First-principles data

PtSr3Ba (space group I4mm) was studied in r2SCAN+rVV10, where its electrons per atom (filled shells, Ba 5p) equals 6.0, its band centre from the Fermi level (filled shells, Ba 5p) equals -14.41 eV, its electrons per atom (filled shells, Pt 5d) equals 9.6 and its band centre from the Fermi level (filled shells, Pt 5d) equals -3.07 eV. BiScBa (space group I4/mmm) was studied in r2SCAN+rVV10, where its electrons per atom (filled shells, Ba 5p) equals 6.0, its band centre from the Fermi level (filled shells, Ba 5p) equals -14.45 eV, its electrons per atom (filled shells, Sc 3d) equals 1.8, its band centre from the Fermi level (filled shells, Sc 3d) equals -1.34 eV, its electrons per atom (filled shells, Bi 6s) equals 1.8 and its band centre from the Fermi level (filled shells, Bi 6s) equals -11.12 eV. Within DFT-r2SCAN, Na3In3RhO8 (space group R-3m) is found to have an electrons per atom (filled shells, O 2p) of 5.0 and a band centre from the valence band top (filled shells, O 2p) of -2.78 eV. C5N2S3Cl3 (space group P2_1/c) was studied in r2SCAN+rVV10, where its electrons per atom (filled shells, Cl 3p) equals 5.0 and its band centre from the valence band top (filled shells, Cl 3p) equals -5.02 eV. Within DFT-r2SCAN, RbKPdH2 (space group I4mm) is found to have an electrons per atom (filled shells, H 1s) of 1.4 and a band centre from the valence band top (filled shells, H 1s) of -3.23 eV. Within DFT-r2SCAN, ScMgAgGa (space group F-43m) is found to have an electrons per atom (filled shells, Ga 4p) of 3.1 and a band centre from the Fermi level (filled shells, Ga 4p) of -2.56 eV. Within DFT-r2SCAN, Y2Ir3PdGe4 (space group P-4m2) is found to have an electrons per atom (filled shells, Ge 4s) of 1.4, a band centre from the Fermi level (filled shells, Ge 4s) of -9.62 eV, an electrons per atom (filled shells, Ge 4p) of 2.8 and a band centre from the Fermi level (filled shells, Ge 4p) of -4.07 eV. Within r2SCAN+U, NpSrLi2Cl8 (space group P2/m) is found to have an electrons per atom (filled shells, Np 6d) of 2.1, an electrons per atom (filled shells, Np 5f) of 3.8, a band centre from the valence band top (filled shells, Np 5f) of -0.85 eV, an electrons per atom (filled shells, Cl 3p) of 5.5 and a band centre from the valence band top (filled shells, Cl 3p) of -1.45 eV.